Calculated properties

crystal & symmetry & case & functional & remark & surface energy γ [J/m2] & expt. \\
\hline
wurtzite cadmium(II) oxide & P6_3mc, #186 & (10-10) face, slab thickness = 9.4 Å & PBE+D3(BJ) & doubtful: it includes the strain energy of another functional's geometry & 1.08 & CdO (Fm-3m): mean surface energy = 0.5 J/m² (rough surface enthalpy from heat of dissolution of powder, heat of solution calorimetry) \\
Al2PAs & P3m1, #156 & (11-20) face, slab thickness = 9.8 Å & DFT (PBEsol) & - & 0.80 & - \\
YSc4N5 & I4/mmm, #139 & (110) face, slab thickness = 9.1 Å & PET-OMAD-S (machine-learned potential) & - & 1.17 & - \\
ReB2 (rhenium diboride) & P6_3/mmc, #194 & (0001) face & r2SCAN meta-GGA & - & 1.73 & - \\
BaHfO2 & R3m, #160 & (11-20) face, slab thickness = 7.4 Å & DFT (PBE) & - & 0.02 & - \\
K7LiSc8Cl16F16 & Fmm2, #42 & (001) face & r2SCAN meta-GGA & - & 0.29 & - \\
Cs (cesium) & Fm-3m, #225 & (110) face, slab thickness = 16.1 Å & PBE+D3(BJ) & doubtful: it includes the strain energy of another functional's geometry & 0.09 & - \\
AuCu I & - & (110) face, slab thickness = 10.3 Å & PET-OMAD-S (machine-learned potential) & - & 1.42 & - \\
Mn2NiZn & P4/mmm, #123 & (110) face, slab thickness = 4.1 Å & SevenNet-0 (machine-learned potential) & - & 1.48 & - \\
MnIrSi & Pnma, #62 & (010) face, slab thickness = 3.9 Å & PET-OMat-S (machine-learned potential) & - & 2.11 & - \\
RhNiAs & P4/nmm & (100) surface, 3.6 Å film & DFT (PBE) & doubtful: it includes the strain energy of another functional's geometry & 1.31 & - \\
HfBe & Pm-3m, #221 & (210) face & r2SCAN+rVV10 & - & 2.87 & - \\
PdNi & R-3m, #166 & (10-10) face, slab thickness = 6.1 Å & MEAM (force field) & - & 1.53 & - \\
β-tin-type indium(III) antimonide & - & (100) face, slab thickness = 14.5 Å & DFT (PBEsol) & - & 0.49 & - \\
Ru2Ir & Immm, #71 & (100) face, slab thickness = 6.8 Å & RPBE & doubtful: it includes the strain energy of another functional's geometry & 2.90 & - \\
TiGeSi & C2/c & (001) surface, 10.9 Å film & DFT (PBE) & - & 1.67 & - \\